Computed values

| Compound | Symmetry | Theory | Wulff-averaged surface energy [J m-2] | Percentage area of the main crystallographic form in the equilibrium habit [%] | Equilibrium morphology flatness | Elongation of the Wulff shape | Particle sphericity from the Wulff construction | E_form (5 nm NP) [eV atom⁻¹] |
|---|---|---|---|---|---|---|---|---|
| orthorhombic Hf8InSi8Sb4Te4 | #65 | r²SCAN+rVV10 | 0.57 | 70 | 5.03 | 1.02 | 0.62 | -0.493 |
| orthorhombic KNb13O33 | #47 | r²SCAN | 0.34 | 73 | 4.98 | 1.5 | 0.56 | -2.787 |